First-principles data

Calculations on orthorhombic CaPtAgAl5 [Imm2, No. 44] with DFT (r2SCAN) yield a ρλ along the worst axis of 18.1 ×10⁻¹⁶ Ω m².
Calculations on La3RhGa3Ge2 [P-62m] with DFT (r2SCAN) yield a ρλ along the worst axis of 44.2 ×10⁻¹⁶ Ω m².